SnNiLa2O6 in P21/c / r2SCAN+U / mean on-site force constant Φii of La: 183 N/m / mean on-site force constant Φii of Ni: 176 N/m / mean on-site force constant Φii of Sn: 449 N/m / mean on-site force constant Φii of O: 164 N/m
Ni15Fe4Nb in P4/mmm / r2SCAN meta-GGA / shortest Fe–Ni bond length: 2.46 Å / first-neighbor distance r(Ni–Ni): 2.48 Å / shortest Nb–Ni bond length: 2.51 Å
ZrGe2 (010)/Pb2ZrTiO6 (110) [perovskite (100)] / r2SCAN+rVV10 (remark: this method failed a lab check: work of separation) / work of separation W_sep: 1.58 J/m2
C14H8S2 in P21/c / r2SCAN+rVV10 shifted to the HSE06 gap / refractive index n for 589 nm light polarised at 7° to the c axis: 1.75 / refractive index for 589 nm light polarised parallel to the b-axis: 2.12 / refractive index at 589 nm nearly parallel to a*: 2.53
NaKCl2 in R-3m / r2SCAN+rVV10 shifted to the HSE06 gap / direct-transition absorption onset at α = 1 × 10⁴ cm⁻¹: 6.55 eV / calculated optical absorption onset relative to Eg: 0.02 eV / direct-transition absorption onset at α = 10 × 10⁴ cm⁻¹: 7.22 eV / direct absorption coefficient at 589 nm: 0.00 per μm / limiting efficiency of a 0.5-micrometre-thick solar cell based on the direct absorption spectrum: 0.0 %
FeTiO3 in P-1, start: r²SCAN+U / G0W0@r2SCAN+U with spin-orbit coupling / G0W0(r2SCAN+U) quasiparticle gap including SOC: 1.80 eV / CBM spin splitting (G0W0+SOC, r²SCAN+U starting point): 0.00 eV
MoVGe4 in C2/m / DFT (PBEsol) (remark: without LO-TO splitting) / highest-frequency Γ mode without LO–TO splitting: 277 cm^-1
InGaAs2 (100) [zincblende (110)]/ZnWO4 (110) / r2SCAN+rVV10 / work of separation W_sep: 0.674 J/m2 / shortest nearest-neighbour distance across the interface: 1.85 Å / potential step due to the interface dipole: -1.13 eV